DFT results

Compound, Symmetry, Functional, DOS at EF [per eV per atom]
Sc14ZrNb, Amm2, r2SCAN, 0.87
Ta2Zn3Al, P6_3/mmc, r2SCAN, 0.40
ScZn4Al, C2/m, r2SCAN, 0.29
Ca2MnIr4Ga3, P-4m2, r2SCAN, 0.33
Ag8In2Ga, C2/m, r2SCAN, 0.28
Zr2CuAl, P4/mmm, r2SCAN, 0.55
Mn5NiRh4, P4/mmm, r2SCAN, 0.65
La4PtSn3, Pmm2, r2SCAN, 0.64
Zr5Co2Rh, I4/mcm, r2SCAN, 1.00
SrZnAl3, I-4m2, r2SCAN, 0.23
NdAuAs2, Pnma, r2SCAN, 0.11
Sc5PtAl4, P4/mmm, r2SCAN, 0.38
Hf2RhCu3, P4mm, r2SCAN, 0.41
Ta3GaN, Cmcm, r2SCAN, 0.38
PrTe2Se, Cmcm, r²SCAN+rVV10, 0.16
LiSc2Ir, Fm-3m, r2SCAN, 0.59
Ca5GaAl4Si5, P-6m2, r2SCAN, 0.38
SrMnAl4, Pmma, r2SCAN, 0.37
Cu5Ga, C2/m, r2SCAN, 0.29
HfTi3In3, P63/m, r2SCAN, 0.40
Nb2NiPd9, P4/mmm, r2SCAN, 0.37
FeNi2Rh, I-4m2, r2SCAN, 0.77
La4NiFe3O12, P-1, r²SCAN+U, 0.068
CaBi3O7, Pnma, r2SCAN, 0.26